{"compound": "LiNbO3(11-20) with a KLaTe2(10-11) overlayer", "method": "r2SCAN+rVV10", "interfacial work of separation [J/m2]": 0.86, "minimum atom–atom distance between film and substrate [angstrom]": 2.29, "dipole-induced potential shift at the interface [eV]": -0.63}
{"compound": "Ba3PtTe2(100) surface", "space_group": "#70", "method": "the study of adsorption in HSE06 (starting from r2SCAN's structures)", "H adsorption energy (HSE06) [eV]": 0.01}
{"compound": "magnesium orthotitanate (Mg2TiO4)", "space_group": "#91", "system": "Mg_i center", "method": "r2SCAN with HSE06 band edges", "remark": "further charges may be stable", "ε(2+/1+) − Ev [eV]": 4.00, "Ec − ε(2+/1+) [eV]": 1.24}
{"compound": "TaSi2 on Si(001), with segregated Mo", "method": "DFT (r2SCAN)", "energy per unit interface area [J/m2]": 1.35}
{"compound": "F6MgMnV", "space_group": "#102", "method": "r2SCAN+U", "modulus of rigidity [GPa]": 36, "elastic modulus [GPa]": 97}
{"compound": "InPtSc", "space_group": "#189", "method": "DFT (r2SCAN)", "elastic stiffness C11 [GPa]": 188, "elastic stiffness C12 [GPa]": 112, "elastic stiffness C13 [GPa]": 105, "elastic stiffness C33 [GPa]": 116, "elastic stiffness C44 [GPa]": 50.9}
{"compound": "In(NO3)3", "space_group": "Cc", "system": "F on O's site, site 4a at 0.04 0.33 0.81, in equilibrium with the phases into which the crystal would decompose", "method": "r2SCAN with HSE06 band edges", "ΔHf (EF = E_VBM + Eg/2) [eV]": 1.79}
{"compound": "ClNdO4Sb2", "space_group": "#123", "method": "hybrid DFT (HSE06)", "magnetic moment [μ_B/atom]": 0.38}